First-principles data

| Crystal | Symmetry | Theory | Remark | Magnetic moment per formula unit [μB] |
|---|---|---|---|---|
| triclinic Fe3SnV2P6O24 | P1 | r2SCAN+U | - | 0.00 |
| orthorhombic CoK5O4 | Pmn2_1 | r2SCAN | - | 0.00 |
| orthorhombic Al6Fe6Ti | Immm | r2SCAN | - | 11.91 |
| hexagonal Ti4AlON2 | P6_3/mmc | r2SCAN | - | 0.00 |
| Li4Ba3Ti2N6 | C2/m | r2SCANh | - | 0.00 |
| orthorhombic Cu2LaGdGe4 | Immm | PBE+U | - | 0.00 |
| rhombohedral Cs2IBr5 | R-3m | r2SCAN+rVV10 | - | 0.00 |
| orthorhombic MnPdLaGe2 | F222 | HSE06 | another spin order may be lower | 4.41 |
| YGa3N4 | Pca21 | r2SCAN | - | 0.00 |
| 4H-Mn2SrBaO6 | - | r2SCAN+U | - | 0.00 |
| tetragonal Be12Pd | I4/mmm | r2SCAN | - | 0.00 |
| orthorhombic MgNaRbCl4 | Pmc2_1 | r2SCAN | - | 0.00 |
| monoclinic Hf8CsN10 | P2_1/m | r2SCAN+rVV10 | - | 0.00 |
| Na3Ac2NpTe6 | C2/m | r2SCAN+rVV10 | - | 0.00 |
| monoclinic LuSbO4 | P2/c | r2SCAN | - | 0.00 |
| monoclinic Mn2NaKO4 | C2/m | r2SCAN+rVV10 | - | 0.00 |
| monoclinic Np2BrF6 | C2/m | r2SCAN+U | - | 7.00 |
| orthorhombic Al10Fe2Ce | Cmcm | r2SCAN | - | 0.00 |
| Ba2CuAlF9 | P21 | r2SCAN+U | the magnetic order is undecided | 1.00 |
| Mg2Al2O5 | Cmcm | r2SCAN | - | 0.00 |
| orthorhombic Ni3Y2Si5 | Ibam | r2SCAN | - | 0.00 |
| orthorhombic PtCo5 | Cmmm | HSE06 | - | 10.27 |
| orthorhombic Au11Cu | Cmcm | r2SCAN | - | 0.00 |
| Ti3InAl4N8 | P3m1 | PBEsol | another spin order may be lower | 2.58 |